DFT results

Q: What does SCAN give for Ti3Mn3Sn2 (P-6m2) (remark: doubtful; another spin order may be lower)?
A: The net magnetic moment is 6.33 μB per formula unit.

Task: estimate the r2SCAN result for the hafnium tungsten nitride HfW₂N₄ (Pmc2₁).
Answer: magnetic moment per formula unit 0.00 μB

Q: What does PBEsol give for the Mn-Fe-Pt-Ni compound Mn₂Fe₂PtNi₃ (C2/m)?
A: The magnetic moment per formula unit is 0.00 μB.

Q: What does HSE06 give for sodium hexatitanate (C2/m)?
A: The net moment is 0.00 μB/formula unit.

Q: What does r2SCAN+rVV10 give for Ag7CuI8 (F-43m)?
A: The magnetic moment is 0.00 μB per formula unit.

Q: What does HSEsol give for Sc₂Fe₂N₃Cl₃ (P6̄m2) (remark: not the ground state)?
A: The total magnetic moment is 7.65 μB/formula unit.

Task: estimate the r2SCAN result for the Ir-Ni-Cu compound IrNi₆Cu₅ (Immm) (remark: another spin order may be lower).
Answer: total spin moment 3.51 μB per formula unit

Q: What does r2SCAN give for the strontium titanium oxide SrTiO (Pmma)?
A: The total magnetic moment per formula unit is 0.1 Bohr magnetons.

Q: What does r2SCANh give for defect chalcopyrite mercury gallium selenide?
A: The magnetic moment is 0.00 μB/formula unit.

Q: What does PBE+U give for Sr₂MnO₃F (P4/nmm) (remark: other calculations of this phase find no net moment)?
A: The magnetic moment is 4.00 μB/formula unit.

Q: What does r2SCAN+U give for Na₃Ni₂SbO₆ (C2/m)?
A: The total magnetic moment per formula unit is 0.00 Bohr magnetons.

Q: What does r2SCAN give for the indium nickel oxide InNiO₂ (C2/m) (remark: another spin order may be lower)?
A: The total spin moment per formula unit is 1.02 μB.

Task: estimate the r2SCAN result for the yttrium manganese niobium oxide YMn₂NbO₆ (P2₁/c).
Answer: total magnetic moment 0.00 μB per formula unit

Q: What does HSE06 give for Cu₂HgGeTeSe₃ (Cm)?
A: The total spin moment is 0.00 μB/formula unit.

Task: estimate the r2SCAN+rVV10 result for the Co-Pt-Ni compound CoPtNi (P3m1) (remark: another spin order may be lower).
Answer: net moment 2.96 μB/formula unit

Q: What does r2SCAN+rVV10 give for stannite CuZn2GaSe4 (I-42m)?
A: The total spin moment is 0.00 μB per formula unit.

Task: estimate the PBE result for Sc3Cr2Si3 (Cmcm) (remark: other calculations of this phase find no net moment).
Answer: magnetic moment 3.86 μB per formula unit

Task: estimate the r2SCAN+rVV10 result for MgGe₂As₂Se₂ (P3̄m1).
Answer: magnetic moment 0.00 μB/formula unit

Q: What does r2SCANh give for the copper tantalum oxide CuTaO₃ (Pnma)?
A: The magnetic moment per formula unit is 0.00 μB.

Task: estimate the r2SCAN result for molybdenum phosphide (P6̄m2).
Answer: net moment 0.00 μB/formula unit

Q: What does r2SCAN+rVV10 give for WOSF (C2)?
A: The magnetic moment is 0.00 μB/formula unit.

Q: What does LAK give for the ruthenium niobium oxide RuNbO₄ (Cmmm)?
A: The magnetic moment is 1.07 μB per formula unit.

Q: What does r2SCAN give for the strontium gallium germanide Sr₂Ga₃Ge (Fmmm)?
A: The net moment per formula unit is 0.00 μB.

Task: estimate the r2SCAN result for the cobalt manganese oxide CoMnO₃ (R3) (remark: another spin order may be lower).
Answer: magnetic moment per formula unit 3.0 μB